Computed values

We ran vdW-DF on orthorhombic ZrTi$_{3}$N$_{2}$ (Amm2) and found that its volume of the conventional unit cell (12 atoms) is 165.4 Å³ and its volume per atom is 13.79 Å³. When triclinic CuGa$_{3}$TeS$_{4}$ (P1) is calculated with r2SCAN meta-GGA, the volume of the conventional unit cell is 199.1 Å³ and the number of formula units Z is 1. We ran SevenNet-l3i5 (machine-learned potential) on omega-phase Ti and found that its volume of the conventional unit cell (3 atoms) is 51.04 Å³ and its volume per atom is 17.01 Å³. When rhombohedral CaHo$_{2}$Te$_{4}$ (R$\bar{3}$m) is calculated with DFT (PBE), the volume of the conventional unit cell (hexagonal axes, Z = 3) is 744.9 Å³. We ran r2SCAN+U+rVV10 on orthorhombic Pb$_{3}$MnCl$_{8}$ (C222) and found that its volume of the conventional unit cell (Z = 2) is 763.2 Å³. We ran r2SCAN meta-GGA on Ti2TaC (P63/mmc) and found that its volume of the conventional unit cell is 231.0 Å³ and its number of atoms in the cell is 16. When C14 TiCr2 (P63/mmc) is calculated with PBE0, the volume of the conventional unit cell (12 atoms) is 163.9 Å³ and the volume per atom is 13.66 Å³. We ran WC on monoclinic Rb$_{2}$NaInI$_{2}$Cl$_{2}$ (P2/m) and found that its volume of the conventional unit cell (Z = 1) is 299.2 Å³ and its volume per atom is 37.40 Å³. When trigonal Ag$_{2}$ReF$_{6}$ (P$\bar{3}$1m) is calculated with r2SCAN meta-GGA, the volume of the conventional unit cell (9 atoms) is 136.5 Å³ and the volume per atom is 15.17 Å³. When cubic AlVO$_{4}$ (F$\bar{4}$3m) is calculated with B1WC, the volume of the conventional unit cell is 497.0 Å³, the number of formula units Z is 4 and the volume per atom is 20.71 Å³. When Ni3PdTe8 (C2/m) is calculated with r2SCAN+rVV10, the volume of the conventional unit cell (Z = 2) is 585.4 Å³. We ran SevenNet-l3i5 (machine-learned potential) on monoclinic Ca$_{2}$N$_{2}$S (C2/c) and found that its volume of the conventional unit cell is 351.4 Å³, its number of atoms in the cell is 20 and its volume per atom is 17.57 Å³. We ran r2SCAN+rVV10 on monoclinic Si$_{2}$Sb$_{2}$Te (P2/c) and found that its volume of the conventional unit cell is 580.4 Å³ and its number of atoms in the cell is 20. When tetragonal YHfAl (P4/nmm) is calculated with HSE06 hybrid DFT, the volume of the conventional unit cell is 148.6 Å³ and the number of formula units Z is 2. We ran r2SCAN+U on BaCuO2 (Cmcm) and found that its volume of the conventional unit cell is 263.8 Å³ and its number of atoms in the cell is 16. We ran r2SCAN meta-GGA on cubic SrMg$_{3}$Ni (Pm$\bar{3}$m) and found that its volume of the conventional unit cell (Z = 1) is 123.6 Å³. We ran r2SCAN meta-GGA on tetragonal V$_{2}$Pt$_{9}$Ga (P4/mmm) and found that its volume of the conventional unit cell (12 atoms) is 178.1 Å³. We ran MACE-MPA-0+D3(BJ) (machine-learned potential) on rhombohedral BiScSe$_{2}$Te (R3m) and found that its volume of the conventional unit cell (hexagonal axes) is 406.5 Å³ and its number of atoms in the cell is 15. We ran DFT (PBE) on DyCoTl (Pnma) and found that its volume of the conventional unit cell (12 atoms) is 252.5 Å³. We ran SevenNet-0 (machine-learned potential) on orthorhombic BaAuGe$_{2}$ (Cmcm) and found that its volume of the conventional unit cell is 407.0 Å³, its number of atoms in the cell is 16 and its volume per atom is 25.44 Å³. When monoclinic PdNi$_{3}$SiGe$_{3}$ (Pm) is calculated with MACE-MPA-0 (machine-learned potential), the volume of the conventional unit cell is 111.9 Å³ and the number of atoms in the cell is 8. We ran r2SCAN+rVV10 on tetragonal Ag$_{3}$Te$_{2}$ (P$\bar{4}$2$_{1}$m) and found that its volume of the conventional unit cell (10 atoms) is 254.6 Å³ and its volume per atom is 25.46 Å³. When rhombohedral TlMnSe$_{2}$ (R$\bar{3}$m) is calculated with r2SCAN meta-GGA, the volume of the conventional unit cell (hexagonal axes) is 286.8 Å³ and the number of atoms in the cell is 12. We ran r2SCAN meta-GGA on trigonal Mg$_{10}$Ti$_{4}$TaCO$_{9}$N$_{5}$ (P3m1) and found that its volume of the conventional unit cell is 285.9 Å³, its number of formula units Z is 1 and its volume per atom is 9.530 Å³. We ran DFT-LDA on Ba2AgAuAs2 (P-6m2) and found that its volume of the conventional unit cell is 155.0 Å³ and its number of atoms in the cell is 6. We ran MACE-MPA-0 (machine-learned potential) on In3AlN4 (R3m) and found that its volume of the conventional unit cell (hexagonal axes) is 352.2 Å³ and its number of formula units Z is 3. We ran rVV10 on trigonal Mo$_{2}$S$_{3}$Se (P3m1) and found that its volume of the conventional unit cell (6 atoms) is 115.3 Å³ and its volume per atom is 19.21 Å³. We ran DFT (PBEsol) on tetragonal SnGe$_{2}$Te$_{3}$ (I4/mmm) and found that its volume of the conventional unit cell (12 atoms) is 330.2 Å³. When monoclinic Mg$_{3}$Mn$_{2}$Cr$_{2}$Se$_{7}$ (C2/m) is calculated with r2SCAN+rVV10, the volume of the conventional unit cell (28 atoms) is 550.5 Å³ and the volume per atom is 19.66 Å³. When NiAs-type VP (P6$_{3}$/mmc) is calculated with PET-OMat-S (machine-learned potential), the volume of the conventional unit cell is 53.08 Å³, the number of atoms in the cell is 4 and the volume per atom is 13.27 Å³. We ran DFT (PBEsol) on rhombohedral Ba$_{4}$CaTe$_{5}$ (R$\bar{3}$m) and found that its volume of the conventional unit cell (hexagonal axes) is 1186 Å³, its number of formula units Z is 3 and its volume per atom is 39.53 Å³. We ran r2SCAN meta-GGA on LaTa3O9 (Pnma) and found that its volume of the conventional unit cell is 634.5 Å³ and its number of formula units Z is 4.